Calculated properties

Within r2SCAN+rVV10, the point defect V_Te^0 in K2CdTe2 (Ibam) is found to have a change of the net moment by a vacancy of 0.00 μB. The point defect V_O^0 in BaLaCuTiO6 (P4/mmm) was studied in r2SCAN+U, where its change of the net moment by a vacancy equals 0.00 μB. Within DFT-r2SCAN, the point defect V_Al^0 in Gd3AlO6 (Cmc2_1) is found to have a change of the net moment by a vacancy of 1 μB. Within DFT-r2SCAN, the point defect V_Mn^0 in Mn2Al13 (P-1) is found to have a change of the net moment by a vacancy of 2.08 μB. The point defect V_O^0 in Ba2PdGeO6 (Fm-3m) was studied in r2SCAN+rVV10, where its change of the net moment by a vacancy equals 0.00 μB. Within DFT-r2SCAN, the point defect Vac_O^0 in MgV2O4 (I4_1/amd) is found to have a change of the net moment by a vacancy of 0.00 μB. A neutral N vacancy in Ti3ON3 (I-43m) was studied in DFT-r2SCAN, where its change of the net moment by a vacancy equals 0.00 μB. Within DFT-PBEsol, a neutral O vacancy in BaZn2(AsO4)2 (R-3) is found to have a change of the net moment by a vacancy of 0.00 μB. Within DFT-r2SCAN, the point defect V_Ga^0 in Cs4Li4Cu2Ga2Se5S3 (P2) is found to have a change of the net moment by a vacancy of 3 μB. The point defect V_Mg^0 in Mg4Se3S (P-43m) was studied in r2SCAN+rVV10, where its change of the net moment by a vacancy equals 2 μB. The point defect V_O^0 in TlScO3 (Ibca) was studied in DFT-r2SCAN, where its change of the net moment by a vacancy equals 0.00 μB. Within DFT-HSE06, the point defect V_Se^0 in Mg4ZnSe5 (P2_1) is found to have a change of the net moment by a vacancy of 0.00 μB.